When Nb3Au2 intermetallic (I4/mmm) is calculated with r²SCAN, the unit cell volume is 176.9 Å³ and the number of atoms in the cell is 10.

We ran r²SCAN on Bi2O6S (C2/c) and found that its volume of the unit cell (Z = 4) is 472.3 Å³.

When ThSiI (P-3m1) is calculated with optB86b-vdW, the volume of the unit cell (6 atoms) is 176.0 Å³.

We ran MACE-MPA-0 (machine-learned potential) on Mg2Sc6N (Fm-3m) and found that its unit cell volume (Z = 4) is 773.2 Å³.

When Zn2SeTe (Pmn2_1) is calculated with GGA-PBE, the cell volume V (8 atoms) is 210.4 Å³.

When Nb6RuAu intermetallic (Pm-3) is calculated with rSCAN, the unit cell volume is 138.4 Å³ and the number of formula units Z is 1.

When Ba3MgNb2O9 (barium magnesium niobium oxide) (P-3m1) is calculated with GGA-PBEsol, the unit cell volume (Z = 1) is 202.2 Å³ and the volume per atom is 13.48 Å³.

When Mn5Ni8Sn3 intermetallic (R-3m) is calculated with r²SCAN, the volume of the unit cell (hexagonal axes) is 641.3 Å³, the number of formula units Z is 3 and the volume per atom is 13.36 Å³.

We ran r²SCAN on Li3Co4Al5 intermetallic (P4/mmm) and found that its unit cell volume is 160.1 Å³, its number of formula units Z is 1 and its volume per atom is 13.34 Å³.

We ran r2SCAN+rVV10 on Ge2SeS (P2_1/m) and found that its unit cell volume is 178.9 Å³ and its number of formula units Z is 2.

When ReAlSi (I41/amd) is calculated with r²SCAN, the unit cell volume is 322.8 Å³ and the number of formula units Z is 8.

We ran MEAM (force field) on Ni (Fm-3m) and found that its unit cell volume (4 atoms) is 43.67 Å³.

We ran GGA-PBEsol on Sc2AlIn3N6 (scandium aluminum indium nitride) (Cm) and found that its unit-cell volume is 338.5 Å³, its number of formula units Z is 2 and its volume per atom is 14.10 Å³.

We ran GGA-PBE on GdMgAg (P-62m) and found that its unit cell volume is 219.6 Å³ and its number of formula units Z is 3.

We ran PET-MAD-S 1.6 (machine-learned potential) on Pb3GeSn8S8Te2Se2 (Cm) and found that its cell volume V (Z = 2) is 1365 Å³.

We ran r²SCAN on Sc4Ga4Ti7GeNb4Sb4O48 (Cm) and found that its unit cell volume is 1581 Å³, its number of formula units Z is 2 and its volume per atom is 10.98 Å³.